Calculated properties

compound; symmetry; functional; magnetic moment [μB/atom]
monoclinic Sr5Mg2; C2/c; r²SCAN; 0.00